| compound | space group | theory | result |
|---|---|---|---|
| Na2YBiTeSe3 | Pm | DFT-PBEsol | unit cell volume (Z = 1) 217.2 Å³; volume per atom 27.15 Å³ |
| Ru2MnGe | Fm-3m | MACE-MPA-0 (a learned potential that was trained on PBE), at its own relaxed structure and not DFT's | unit cell volume 219.4 Å³; number of formula units Z 4 |
| tetragonal Cu4 Ga1 | I4/m | DFT (r2SCAN) | volume of the unit cell (10 atoms) 120.1 Å³ |
| ScInN2 | R-3m | DFT-PBE | unit cell volume (hexagonal axes) 147.0 Å³; number of formula units Z 3 |
| tetragonal Cu1 Ga1 In1 Na1 Te4 | I$\bar{4}$ | vdW-DF-cx | volume of the conventional unit cell 523.3 Å³; number of formula units Z 2 |
| cubic potassium tantalum oxide | Pm$\bar{3}$m | DFT-PBEsol | volume of the unit cell 63.53 Å³; number of formula units Z 1 |
| MgCdZnTe3 | R3m | DFT (LDA) | unit-cell volume (hexagonal axes, Z = 3) 566.3 Å³; volume per atom 31.46 Å³ |
| trigonal In3 Ni1 Pd2 | P$\bar{3}$m1 | DFT (r2SCAN) | cell volume (6 atoms) 100.5 Å³ |
| baddeleyite-type titania | P2$_{1}$/c | PET-OMAD-S (machine-learned potential) | unit cell volume (12 atoms) 114.4 Å³ |
| RbAlF4 | P4/mbm | DFT (r2SCAN) | unit-cell volume 164.3 Å³; number of atoms in the cell 12 |
| rhombohedral Bi3 Cu2 I2 | R$\bar{3}$m | r2SCAN+rVV10 | cell volume (hexagonal axes) 652.7 Å³; number of atoms in the cell 21; volume per atom 31.08 Å³ |
| tetragonal Br4 I4 In4 La1 Tl1 | I$\bar{4}$ | DFT (r2SCAN) | cell volume V (28 atoms) 1066 Å³ |
| orthorhombic Eu1 H4 Mg1 | Cmc2$_{1}$ | DFT (r2SCAN) | conventional cell volume (Z = 4) 280.6 Å³; volume per atom 11.69 Å³ |
| tetragonal F12 Fe1 Sb2 | I$\bar{4}$2d | PBE+U | conventional cell volume 1004 Å³; number of formula units Z 4 |
| hexagonal Ge1 Mn3 N2 | P6$_{3}$/mmc | DFT (r2SCAN) | cell volume (12 atoms) 136.5 Å³ |
| NbSeSBr2 | C2/m | PBE+D3(BJ) | cell volume V 483.8 Å³; number of atoms in the cell 20; volume per atom 24.19 Å³ |
| Pb3ZrTi2O9 | P4mm | HISS | unit cell volume (15 atoms) 199.4 Å³ |
| ilmenite-type zinc metasilicate | - | DFT (r2SCAN) | volume of the conventional unit cell (hexagonal axes, 30 atoms) 268.8 Å³ |
| tetragonal Cu3 Mo3 Pt2 | P$\bar{4}$m2 | BEEF-vdW | volume of the conventional unit cell 116.7 Å³; number of formula units Z 1; volume per atom 14.59 Å³ |
| Bi2SbTe3 | P-3m1 | DFT-PBEsol | volume of the unit cell (Z = 1) 187.2 Å³ |
| trigonal Cd5 Se4 Te2 Zn1 | P3m1 | PET-OMat-S+D3(BJ) (machine-learned potential) | unit cell volume (Z = 1) 355.0 Å³ |
| LuYAu2Bi4 | P4mm | DFT-PBEsol | unit cell volume 199.5 Å³; number of atoms in the cell 8 |
| orthorhombic Nb1 O4 Ru1 | Cmmm | AM05 | unit cell volume 134.0 Å³; number of atoms in the cell 12 |
| monoclinic Nb1 Si2 Zr1 | P2$_{1}$/m | DFT-PBEsol | volume of the unit cell 129.3 Å³; number of formula units Z 2 |
| Ba4In2Ti2O11 | Amm2 | hybrid DFT (HSE06) | unit-cell volume 579.1 Å³; number of formula units Z 2 |
| tetragonal Al4 Ti5 Zn1 | P4/mmm | vdW-DF3-opt2 | cell volume (10 atoms) 157.3 Å³ |
| alpha-cristobalite silicon dioxide | P4$_{1}$2$_{1}$2 | BKS (force field) | unit cell volume (12 atoms) 158.2 Å³; volume per atom 13.18 Å³ |
| trigonal Ge1 Ni2 Zn2 | P$\bar{3}$m1 | MACE-MPA-0 (machine-learned potential) | volume of the conventional unit cell 70.24 Å³; number of atoms in the cell 5 |
| orthorhombic Al3 Ti2 Zn1 | Cmmm | DFT (LDA) | unit cell volume (12 atoms) 177.8 Å³ |
| orthorhombic lithium zinc orthogermanate | Pmn2$_{1}$ | rigid-ion Morse (force field) | unit cell volume (Z = 2) 174.2 Å³; volume per atom 10.89 Å³ |
| trigonal Al1 Ni2 | P$\bar{3}$m1 | DFT (r2SCAN) | conventional cell volume 67.30 Å³; number of atoms in the cell 6 |
| Co4GeP3 | P21/m | DFT (r2SCAN) | volume of the conventional unit cell 372.5 Å³; number of atoms in the cell 32 |